With DFT (r2SCAN), we obtain for cubic GaNTa3 [Pm-3m, cubic] an energy of formation of -0.36 eV per atom.
Calculations on orthorhombic CaLaLiS3 [Pnma, orthorhombic] with DFT (r2SCAN) yield an electron mass (along b) of 0.60 m_e, an electron mass (along a) of 1.2 m_e and an electron mass (along c) of 1.4 m_e.
With DFT (r2SCAN), we obtain for orthorhombic Ti3Zn5 [Pmmm, orthorhombic] a net moment of 0.28 μB per atom.
With r²SCAN+rVV10, we obtain for monolayer GaTe on Rh(110) (remark: the sheet didn't stay whole) a unrelaxed work of separation of 2.05 J/m², a spacing of 2.01 Å and a work function of the contact of 4.54 eV.
With DFT (r2SCAN), we obtain for Ca3Al3TaSi2O14 [P321] (at 300 K) a lattice thermal conductivity within one 100 nm grain (a) of 1.5 W/(m K), a lattice thermal conductivity within one 100 nm grain (b) of 1.5 W/(m K) and a lattice thermal conductivity within one 100 nm grain (c) of 1.9 W/(m K).
Calculations on MgY2O4 [Imma] with PET-OMAD-S (machine-learned potential) yield a lowest optical phonon at the zone centre (negative if imaginary) of 108.8 cm⁻¹, a mean lattice thermal conductivity at 300 K of 6.096 W/(m K) and a mean lattice thermal conductivity at 300 K with a single isotope of each element of 6.105 W/(m K).
With r²SCAN with HSE06 band edges, we obtain for an oxygen vacancy defect in calcite-type BO3Sc [R-3c, rhombohedral] a transition level above valence band (-1/-2) of 5.93 eV and a transition level below conduction band (-1/-2) of 0.36 eV.
With DFT (r2SCAN), we obtain for monoclinic Au2Si4Sr3 [C2/m, monoclinic] an electrons per atom (filled shells, Au 5d) of 9.7, a band centre from the Fermi level (filled shells, Au 5d) of -5.31 eV, an electrons per atom (filled shells, Si 3p) of 3.5 and a band centre from the Fermi level (filled shells, Si 3p) of -2.82 eV.
Calculations on monoclinic O12Pb4TiZr3 [Pm, monoclinic] with DFT (r2SCAN) (remark: signs depend on the cell's orientation) yield a second-harmonic coefficient (d12) of 6.37 pm/V, a second-harmonic coefficient (d33) of -5.30 pm/V, a second-harmonic coefficient (d13) of 4.25 pm/V, a second-harmonic coefficient (d31) of -1.67 pm/V, a second-harmonic coefficient (d32) of 0.98 pm/V and a second-harmonic coefficient (d11) of 0.56 pm/V.
Calculations on NbCo2Rh [P4/mmm] with DFT (r2SCAN) yield a magnetisation of 0.40 T and a spin polarisation at Fermi level of -87 %.
Calculations on HfSn2S6 [R-3] with DFT (LDA) (remark: doubtful: it includes the strain energy of another functional's geometry) yield an energy of formation of -0.82 eV per atom.
With DFT (r2SCAN), we obtain for Mg6IrIn2 [P-62m] a bulk modulus of 54 GPa.